Compound & Space group & Theory & Unit cell volume [Å³] & Number of formula units Z \\
\hline
Ca$_{3}$Cu$_{3}$Mg & No. 11 & r2SCAN & 349.6 & 2 \\
LaMnSi & No. 129 & r2SCAN & 133.1 & 2 \\